Computed values

## WMoSe4 in P-6m2
PBE+rVV10L results
unit-cell volume: 125.0 Å³
number of formula units Z: 1
volume per atom: 20.84 Å³

## KZnF3 in P63/mmc, hexagonal
GGA-PBEsol results
volume of the unit cell (30 atoms): 414.6 Å³
volume per atom: 13.82 Å³

## Mo3Cu in Cmmm, orthorhombic
PET-OMAD-S (machine-learned potential) results
unit cell volume (8 atoms): 115.5 Å³

## NiSO4 in Cmcm, orthorhombic
r²SCAN+U results
volume of the conventional unit cell: 257.0 Å³
number of formula units Z: 4